Q: What does r2SCAN give for tetragonal yttrium cobalt boride YCo4B4 in #137?
A: The max. atomic-sphere spin moment ms is 0.79 μ_B and the total energy of the lowest non-AM ordering minus that of the lowest AM ordering is -32 meV per magnetic atom.

Task: estimate the PBEsol result for MgScZr in P4/nmm.
Answer: density of states within about 0.4 eV of the Fermi energy 0.949 states/eV per atom

Q: What does HSE06 give for monoclinic ZnCdHg2S3Se in #6?
A: The mixing enthalpy with respect to Pm Cd2Hg2S3Se and Pm Zn2Hg2S3Se is 2.986 meV/atom.

Q: What does r2SCAN give for trigonal intermetallic Pt2AuZn7 in #156?
A: The unscreened intraband plasma energy is 6.86 eV, the minimum Drude plasma frequency over polarization directions is 5.84 eV, the lowest bulk plasmon energy is 12.77 eV, the plasmonic quality factor −ε1/ε2 at 633 nm is 2.2, the solar energy absorption of an opaque layer is 20 % and the fraction of daylight transmitted by a 10-nm-thick film is 36 %.